Simulation summary

Task: estimate the r2SCAN result for CsBaF$_3$ in Pnma.
Answer: cell volume V 492.8 Å³ and number of formula units Z 4

Q: What does PBEsol+D3(BJ) give for Sn$_2$Sb$_2$Te$_4$Se in Cm?
A: The volume of the conventional unit cell is 535.0 Å³ and the number of atoms in the cell is 18.

Task: estimate the r2SCAN result for Sr$_2$PdO$_3$ in Immm.
Answer: conventional cell volume 181.8 Å³ and number of formula units Z 2

Task: estimate the r2SCAN result for Na2CN2 in C2/m.
Answer: unit cell volume 130.5 Å³, number of formula units Z 2 and volume per atom 13.05 Å³

Task: estimate the PBEsol result for NiCu$_2$Ag in P4/mmm.
Answer: cell volume V (Z = 1) 49.63 Å³ and volume per atom 12.41 Å³

Q: What does WC give for hexagonal InGaO$_3$ in P6$_3$/mmc?
A: The unit-cell volume is 117.9 Å³ and the number of formula units Z is 2.

Q: What does LDA give for H$_5$NBr$_2$ in Imm2?
A: The unit cell volume (16 atoms) is 233.5 Å³ and the volume per atom is 14.59 Å³.

Task: estimate the r2SCAN+rVV10 result for ZnAl$_2$TaS$_6$ in Imma.
Answer: unit cell volume (Z = 8) 1488 Å³

Task: estimate the PET-MAD-S 1.6 (machine-learned potential) result for 8H-SiC.
Answer: volume of the unit cell 165.6 Å³, number of formula units Z 8 and volume per atom 10.35 Å³

Q: What does r2SCAN give for K2CN2 in C2/m?
A: The volume of the conventional unit cell is 179.1 Å³ and the number of atoms in the cell is 10.

Q: What does PET-MAD-S 1.6 (machine-learned potential) give for FrAlPo$_2$ in C2/c (remark: doubtful: it relaxed to a cell whose proportions differ from the given one's by over 8%)?
A: The unit cell volume is 749.4 Å³ and the number of atoms in the cell is 16.

Q: What does PBEsol give for SrGaSnH in P3m1?
A: The conventional cell volume (4 atoms) is 84.97 Å³.